Calculated properties

With DFT (r2SCAN), we obtain for hexagonal Fe$_3$CaGe$_2$ [P6$_3$/mmc] an energy above the ground-state hull of 50 meV atom⁻¹, a cohesive energy (E$_{coh}$) of 4.23 eV per atom, a DOS at the Fermi level of 0.61 per eV per atom, a Sommerfeld parameter γ from the bare DOS at E$_F$ of 8.64 mJ/(mol K²) and a ρ of 5.91 g/cm3.
With DFT (r2SCAN), we obtain for tetragonal Ni$_9$FeCr$_2$ [P4/mmm] an energy above the ground-state hull of 21 meV atom⁻¹, a cohesive energy (E$_{coh}$) of 4.48 eV per atom, a DOS at the Fermi level of 0.96 per eV per atom, a Sommerfeld parameter γ from the bare DOS at E$_F$ of 27.1 mJ/(mol K²) and a ρ of 8.67 g/cm3.
Calculations on hexagonal Mn$_3$YSi$_2$ [P6/mmm] with DFT (r2SCAN) yield an energy above the ground-state hull of 64 meV atom⁻¹, a cohesive energy (E$_{coh}$) of 4.34 eV per atom, a DOS at the Fermi level of 0.44 per eV per atom, a Sommerfeld parameter γ from the bare DOS at E$_F$ of 6.30 mJ/(mol K²) and a ρ of 5.42 g/cm3.
Calculations on trigonal lanthanum oxyselenide (La$_2$O$_2$Se) [P$\bar{3}$m1] with DFT (r2SCAN) yield a vibrational entropy at 50 K of 12.5 J/(mol K), a vibrational entropy at 100 K of 45.5 J/(mol K), a vibrational entropy at 200 K of 104.0 J/(mol K), a vibrational entropy at 298 K of 146.5 J/(mol K), a vibrational entropy at 600 K of 228.5 J/(mol K) and a vibrational entropy at 1000 K of 291.0 J/(mol K).
Calculations on tetragonal Rh$_4$SrP$_3$ [P4/mmm] with PBEsol+DMFT yield a Sommerfeld coefficient of 6.336 mJ/(mol K²).
Calculations on Ta4GaSi [P4/mcc] with DFT (r2SCAN) yield an energy above the ground-state hull of 10 meV atom⁻¹, a cohesive energy (E$_{coh}$) of 7.02 eV per atom, a DOS at the Fermi level of 0.54 per eV per atom, a Sommerfeld parameter γ from the bare DOS at E$_F$ of 7.56 mJ/(mol K²), a ρ of 13.88 g/cm3 and an energy of formation including the spin-orbit interaction of -0.485 eV per atom.
With DFT (r2SCAN), we obtain for hexagonal Sn$_3$Ti$_5$As [P6$_3$/mcm] an energy above the ground-state hull of 0.0 meV atom⁻¹, a cohesive energy (E$_{coh}$) of 4.59 eV per atom, a DOS at the Fermi level of 0.51 per eV per atom, a Sommerfeld parameter γ from the bare DOS at E$_F$ of 10.71 mJ/(mol K²), a ρ of 6.81 g/cm3 and an energy of formation including the spin-orbit interaction of -0.587 eV per atom.
Calculations on orthorhombic NiTiP$_2$ [Pnma] with DFT (r2SCAN) yield an energy above the ground-state hull of 60 meV atom⁻¹, a cohesive energy (E$_{coh}$) of 4.89 eV per atom, a DOS at the Fermi level of 0.42 per eV per atom, a Sommerfeld parameter γ from the bare DOS at E$_F$ of 3.96 mJ/(mol K²) and a ρ of 5.29 g/cm3.
Calculations on orthorhombic Rh$_5$CaSb$_2$ [Immm] with DFT (r2SCAN) yield an energy above the ground-state hull of 123 meV atom⁻¹, a cohesive energy (E$_{coh}$) of 4.70 eV per atom, a DOS at the Fermi level of 0.78 per eV per atom, a Sommerfeld parameter γ from the bare DOS at E$_F$ of 14.64 mJ/(mol K²), a ρ of 9.07 g/cm3 and an energy of formation including the spin-orbit interaction of -0.401 eV per atom.
Calculations on cubic yttrium platinum antimonide (YPtSb) [F$\bar{4}$3m] with DFT (PBEsol) yield an orientation-averaged linear thermal expansion coefficient α$_L$(300 K) of 9.464 10⁻⁶/K, a Grüneisen coefficient at a temperature of 300 K of 1.827, a constant-pressure heat capacity (Cp) at 300 K of 73.20 J/(mol K) and a S_298.15 of 115.17 J/(mol K).
Calculations on monoclinic CoYLa [Cm] with DFT (r2SCAN) yield an energy above the ground-state hull of 78 meV atom⁻¹, a cohesive energy (E$_{coh}$) of 4.26 eV per atom, a DOS at the Fermi level of 0.76 per eV per atom, a Sommerfeld parameter γ from the bare DOS at E$_F$ of 5.37 mJ/(mol K²) and a ρ of 5.92 g/cm3.
Calculations on monoclinic TaFeSr$_2$O$_6$ [P2$_1$/c] with r2SCAN+U yield a heat capacity C$_v$ at 50 K of 39 J/(mol K), a heat capacity C$_v$ at 100 K of 97 J/(mol K), a heat capacity C$_v$ at 200 K of 168 J/(mol K), a heat capacity C$_v$ at 298 K of 201 J/(mol K), a heat capacity C$_v$ at 600 K of 235 J/(mol K) and a heat capacity C$_v$ at 1000 K of 244 J/(mol K).
With r2SCAN+rVV10, we obtain for cubic Sc$_5$AgSe$_8$ [F$\bar{4}$3m] a vibrational entropy at 50 K of 64 J/(mol K), a vibrational entropy at 100 K of 182 J/(mol K), a vibrational entropy at 200 K of 372 J/(mol K), a vibrational entropy at 298 K of 500 J/(mol K), a vibrational entropy at 600 K of 736 J/(mol K) and a vibrational entropy at 1000 K of 914 J/(mol K).
With r2SCAN+U, we obtain for trigonal GaInNiF$_6$ [P312] a vibrational entropy at 50 K of 36.9 J/(mol K), a vibrational entropy at 100 K of 87.3 J/(mol K), a vibrational entropy at 200 K of 179.1 J/(mol K), a vibrational entropy at 298 K of 250.2 J/(mol K), a vibrational entropy at 600 K of 394.2 J/(mol K) and a vibrational entropy at 1000 K of 505.8 J/(mol K).
Calculations on rhombohedral Co$_3$MgBiO$_8$ [R$\bar{3}$m] with r2SCAN+U yield a vibrational entropy at 50 K of 9 J/(mol K), a vibrational entropy at 100 K of 35 J/(mol K), a vibrational entropy at 200 K of 109 J/(mol K), a vibrational entropy at 298 K of 187 J/(mol K), a vibrational entropy at 600 K of 373 J/(mol K) and a vibrational entropy at 1000 K of 529 J/(mol K).
With DFT (r2SCAN), we obtain for Ta4GaAl [P4/mcc] an energy above the ground-state hull of 46 meV atom⁻¹, a cohesive energy (E$_{coh}$) of 6.63 eV per atom, a DOS at the Fermi level of 0.53 per eV per atom, a Sommerfeld parameter γ from the bare DOS at E$_F$ of 7.56 mJ/(mol K²), a ρ of 13.42 g/cm3 and an energy of formation including the spin-orbit interaction of -0.268 eV per atom.